We ran r2SCAN on LaFe4Si2 (R-3m) (remark: the magnetic order is undecided) and found that its net magnetic moment is 2.79 μB/formula unit.